Simulation summary

Ca3Mg3Zn2 in P-62m / DFT (r2SCAN) / Zn 3d electron count per atom (filled states): 10 / zinc 3d band centre (filled states only, Fermi level at zero): -7.30 eV
C16H10Fe2N2O5S in P-1, #2 / r2SCAN+rVV10 / N 2p electron count per atom (filled states): 3.4 / normalized first moment of the occupied N 2p projected density of states about the VBM: -5.64 eV / H 1s electron count per atom (filled states): 0.7 / normalized first moment of the occupied H 1s projected density of states about the VBM: -6.61 eV / Fe 3d electron count per atom (filled states): 6.8 / normalized first moment of the occupied Fe 3d projected density of states about the VBM: -1.88 eV